Simulation summary

Compound  Symmetry  Theory  Remark  Result  measured
Rh4Cu  R-3m  DFT (r2SCAN)  -  density 11.80 g/cm³; energy above competing phases 26 meV/atom; cohesive energy 5.11 eV/atom; states at Fermi level 1.04 per eV per atom  -
amorphous Bi65Ta22W13 oxide  -  r²SCAN+rVV10  a learned potential made the glass  density 8.277 g/cm³; Young's modulus 52.224 GPa; mean coordination of the cations 5.609; mean bond length 2.194 Å; formation energy -1.976 eV/atom  -
Ag$_3$O$_4$  P2$_1$/c  DFT (r2SCAN)  -  density 7.04 g/cm³; energy above competing phases 45 meV/atom; cohesive energy 2.95 eV/atom; states at Fermi level 0.38 per eV per atom  -
ThNa2I4Cl2  P42/mnm, no. 136  r²SCAN+rVV10  -  density 4.21 g/cm³; energy above competing phases 71 meV/atom; cohesive energy 3.59 eV/atom  -
AlGeO3  P-31m  r²SCAN+rVV10  -  density 4.24 g/cm³; energy above competing phases 34 meV/atom; cohesive energy 5.78 eV/atom  -
amorphous tantalum lanthanum oxide (Ta$_{0.86}$La$_{0.14}$O$_{2.36}$)  -  r²SCAN+rVV10  a learned potential made the glass  density 7.230 g/cm³; Young's modulus 79.2 GPa; mean coordination of the cations 5.79; mean bond length 2.057 Å; formation energy -3.12 eV/atom  -
Cu$_2$Zr$_7$O$_{16}$  Fddd  DFT (r2SCAN)  -  density 6.01 g/cm³; energy above competing phases 100 meV/atom; cohesive energy 6.89 eV/atom  -
HgCd$_2$S$_3$  Cc  r²SCAN+rVV10  -  density 5.72 g/cm³; energy above competing phases 18 meV/atom; cohesive energy 2.69 eV/atom  -
Y$_5$AlSn$_2$  I4/mcm  DFT (r2SCAN)  -  density 5.17 g/cm³  -
La$_{11}$Au$_{12}$GeBi$_{16}$  P1  HSEsol  -  density 11.31 g/cm³; energy above competing phases 40 meV/atom  -
vacancy-ordered double perovskite Rb2PdBr6  Fm-3m  DFT (r2SCAN)  -  density 4.368 g/cm³; mean distance to the nearest neighbour 2.761 Å; lattice constant a 10.48 Å; mean distance from the Br site to its first shell of neighbours 2.490 Å  a = 10.38 Å
Ti3CrAl2  P-3m1  DFT (r2SCAN)  -  density 4.54 g/cm³; energy above competing phases 56 meV/atom; cohesive energy 4.40 eV/atom; states at Fermi level 0.15 per eV per atom  -
amorphous Ge-Se-As (45 at.% Se and 8 at.% As, balance Ge)  -  r²SCAN+rVV10  a learned potential made the glass  density 4.79 g/cm³  -
Tl2Hg2Cd4Te7  P42nm  r²SCAN+rVV10  -  density 6.74 g/cm³; energy above competing phases 54 meV/atom; cohesive energy 2.28 eV/atom  -
Ca$_2$La$_4$Ni$_3$N$_6$  I4/mmm  DFT (r2SCAN)  -  density 5.91 g/cm³; energy above competing phases 24 meV/atom; cohesive energy 5.28 eV/atom; states at Fermi level 0.12 per eV per atom  -
amorphous Se-Ge-S (28 at.% Ge and 10 at.% S, balance Se)  -  r²SCAN+rVV10  a learned potential made the glass  density 3.91 g/cm³  -
Y3Pt  Pnma  DFT (r2SCAN)  -  density 6.83 g/cm³; energy above competing phases -7 meV/atom; cohesive energy 5.27 eV/atom; states at Fermi level 0.98 per eV per atom  -
ZrCoGe2  P4/nmm  r²SCAN+rVV10  -  density 7.68 g/cm³; energy above competing phases 28 meV/atom; cohesive energy 5.30 eV/atom; states at Fermi level 0.43 per eV per atom  -
In$_6$P$_5$N  C222  DFT (r2SCAN)  -  density 4.998 g/cm³; mean distance to the nearest neighbour 2.410 Å; lattice constant a 5.763 Å; lattice constant b 17.18 Å; lattice constant c 5.758 Å; mean distance from the N site to its 4 nearest neighbours 2.232 Å  -
LaTaN$_3$  Imma  DFT (r2SCAN)  -  density 8.94 g/cm³; energy above competing phases 129 meV/atom; cohesive energy 6.55 eV/atom; states at Fermi level 0.36 per eV per atom  -
Lu$_3$HfTe$_4$  Pm$\bar{3}$m  r²SCAN+rVV10  -  density 9.58 g/cm³; energy above competing phases 324 meV/atom; cohesive energy 4.81 eV/atom; states at Fermi level 0.55 per eV per atom  -
amorphous aluminum lanthanum silicon oxide (Al$_{0.45}$La$_{0.44}$Si$_{0.11}$O$_{1.555}$)  -  a learned potential  -  density 4.588 g/cm³; number density 69.755 atoms/nm³; mean coordination of the cations 5.436  -
Bi2MgCo2O8  C2/m  r²SCAN+U  -  density 7.09 g/cm³; energy above competing phases 164 meV/atom  -
BeLi$_2$GeSe$_4$  Ama2  DFT (PBEsol)  -  density 3.911 g/cm³; mean distance to the nearest neighbour 2.281 Å; lattice constant a 7.894 Å; lattice constant b 8.121 Å; lattice constant c 10.90 Å; mean distance from the Li site to its 4 nearest neighbours 2.496 Å  -
UDy2C3  C2/m, no. 12  DFT (r2SCAN)  -  density 10.38 g/cm³; energy above competing phases -12 meV/atom; states at Fermi level 0.06 per eV per atom  -
amorphous Te-Se-Sb (38 at.% Se and 22 at.% Sb, balance Te)  -  r²SCAN+rVV10  a learned potential made the glass  density 5.469 g/cm³; Young's modulus 19.989 GPa; mean coordination 2.440; mean bond length 2.715 Å; formation energy -0.034 eV/atom  -
WP3  Pnma  DFT (r2SCAN)  -  density 7.11 g/cm³; energy above competing phases 100 meV/atom; cohesive energy 4.77 eV/atom; states at Fermi level 0.34 per eV per atom  -
Cu$_3$AsO$_4$  I$\bar{4}$2m  DFT (r2SCAN)  -  density 5.71 g/cm³  -
La$_5$InTe$_4$  I4/m  DFT (PBEsol)  -  density 6.65 g/cm³; energy above competing phases 16 meV/atom; states at Fermi level 0.51 per eV per atom  -
O1-CoO$_2$  P$\bar{3}$m1  r²SCAN+U+rVV10  -  density 5.11 g/cm³; energy above competing phases 201 meV/atom  -
Mn$_7$InN$_2$  P4/mmm  r²SCAN+rVV10  -  density 6.81 g/cm³; energy above competing phases -1 meV/atom; cohesive energy 4.00 eV/atom; states at Fermi level 0.54 per eV per atom  -
amorphous Zr-Si-Al (26 at.% Si and 15 at.% Al, balance Zr)  -  DFT (r2SCAN)  a learned potential made the glass  density 5.506 g/cm³; formation energy -0.522 eV/atom  -